Simulation summary

| crystal | space group | theory | remark | result | lab value |
|---|---|---|---|---|---|
| K3 O7 Si2 Tb1 | #193 | r2SCAN | 4f levels left out | distance to the convex hull 0.0 meV atom⁻¹; volumetric mass density 3.63 g cm⁻³ | - |
| LiCo2F6 | P42nm | r2SCAN+U | - | distance to the convex hull 0.0 meV atom⁻¹; volumetric mass density 4.07 g cm⁻³ | - |
| α-AlF3 | R-3c | r2SCAN | - | distance to the convex hull 0.0 meV atom⁻¹; cohesive energy per atom 5.43 eV per atom; volumetric mass density 3.25 g cm⁻³ | cohesive energy 5.35 eV per atom (heats of formation), density 3.07 g/cm³ (288 to 298 K) |
| MnTiSe3 | P21/m | r2SCAN+rVV10 | - | distance to the convex hull 84 meV atom⁻¹; cohesive energy per atom 4.37 eV per atom; volumetric mass density 5.18 g cm⁻³ | - |
| Cs3Tm3NpS8 | R-3m | r2SCAN+rVV10 | 4f levels left out | distance to the convex hull 2 meV atom⁻¹; volumetric mass density 5.25 g cm⁻³; net magnetic moment excluding 4f moments 0.00 μB per formula unit | - |
| Al1 Ca1 O1 P1 | #26 | r2SCAN | - | distance to the convex hull 69 meV atom⁻¹; cohesive energy per atom 5.03 eV per atom; volumetric mass density 2.49 g cm⁻³ | - |
| Cs3 La1 Sb2 Te6 | #12 | r2SCAN+rVV10 | - | distance to the convex hull 25 meV atom⁻¹; cohesive energy per atom 3.25 eV per atom; volumetric mass density 5.31 g cm⁻³; DFT+SOC formation energy -0.982 eV per atom | - |
| MgBr₂·9H₂O | #15 | r2SCAN+rVV10 | - | distance to the convex hull 0.0 meV atom⁻¹; cohesive energy per atom 3.59 eV per atom; volumetric mass density 1.97 g cm⁻³ | - |
| Dy1 Li3 S6 Tb2 | #12 | r2SCAN | 4f levels left out | distance to the convex hull 0.0 meV atom⁻¹; volumetric mass density 4.68 g cm⁻³ | - |
| Rb2BaSrCl6 | P21/c | r2SCAN+rVV10 | - | distance to the convex hull 56 meV atom⁻¹; cohesive energy per atom 4.03 eV per atom; volumetric mass density 2.94 g cm⁻³ | - |
| F5 Mn1 | #62 | r2SCAN+U+rVV10 | - | distance to the convex hull 74 meV atom⁻¹; volumetric mass density 3.21 g cm⁻³ | - |
| Cs2 O4 Ta1 Tl1 | #44 | r2SCAN | - | distance to the convex hull 5 meV atom⁻¹; cohesive energy per atom 5.08 eV per atom; volumetric mass density 6.05 g cm⁻³; DFT+SOC formation energy -2.217 eV per atom | - |
| Hf1 Sc2 Te6 Tl2 | #12 | r2SCAN+rVV10 | - | distance to the convex hull 16 meV atom⁻¹; cohesive energy per atom 4.20 eV per atom; volumetric mass density 6.63 g cm⁻³; DFT+SOC formation energy -1.006 eV per atom | - |
| Ba1 Ni1 O8 P2 | #12 | r2SCAN+U | - | distance to the convex hull 127 meV atom⁻¹; volumetric mass density 4.22 g cm⁻³ | - |
| Cs5Br4Cl | Immm | r2SCAN+rVV10 | - | distance to the convex hull 44 meV atom⁻¹; cohesive energy per atom 3.19 eV per atom; volumetric mass density 3.69 g cm⁻³ | - |
| Ag1 Rb1 Se1 | #194 | r2SCAN+rVV10 | - | distance to the convex hull 0.0 meV atom⁻¹; cohesive energy per atom 3.03 eV per atom; volumetric mass density 5.23 g cm⁻³ | - |
| Cs3 H6 K2 Rb1 | #12 | r2SCAN+rVV10 | - | distance to the convex hull 16 meV atom⁻¹; cohesive energy per atom 1.87 eV per atom; volumetric mass density 2.90 g cm⁻³ | - |
| Cl1 I2 O1 Ta1 | #12 | r2SCAN+rVV10 | - | distance to the convex hull 11 meV atom⁻¹; cohesive energy per atom 4.61 eV per atom; volumetric mass density 5.71 g cm⁻³; DFT+SOC formation energy -1.519 eV per atom | - |
| Lu1 Na1 O8 Se2 | #12 | r2SCAN | - | distance to the convex hull 9 meV atom⁻¹; cohesive energy per atom 4.40 eV per atom; volumetric mass density 4.49 g cm⁻³ | - |
| Ba3 Mg1 O6 Pb2 | #164 | r2SCAN | - | distance to the convex hull 57 meV atom⁻¹; cohesive energy per atom 4.84 eV per atom; volumetric mass density 7.19 g cm⁻³; DFT+SOC formation energy -2.271 eV per atom | - |
| Ca1 Mn2 O4 | #63 | r2SCAN+U | - | distance to the convex hull 47 meV atom⁻¹; volumetric mass density 4.75 g cm⁻³ | Ca1 Mn2 O4 (marokite, Pbcm): density 4.64 g/cm³ (measured specific gravity) |
| Ag5 Br12 Pu1 | #12 | r2SCAN+rVV10 | - | distance to the convex hull 29 meV atom⁻¹; cohesive energy per atom 2.74 eV per atom; volumetric mass density 5.73 g cm⁻³; DFT+SOC formation energy -0.672 eV per atom | - |
| Ca1 Np1 O6 V1 | #14 | r2SCAN+U | - | distance to the convex hull 32 meV atom⁻¹; volumetric mass density 5.68 g cm⁻³ | - |
| Sr4GeN4 | P21/c | r2SCAN | - | distance to the convex hull 0.0 meV atom⁻¹; cohesive energy per atom 4.15 eV per atom; volumetric mass density 4.83 g cm⁻³ | - |